DFT results

Within PET-OMAD-S+D3(BJ) (machine-learned potential), Na2AgSb in Cmcm is found to have a volume of the conventional unit cell of 377.4 Å³, a number of atoms in the cell of 16 and a volume per atom of 23.59 Å³.

TiIrCuIn in F-43m was studied in MACE-MPA-0 (machine-learned potential), where its volume of the conventional unit cell equals 252.4 Å³ and its number of formula units Z equals 4.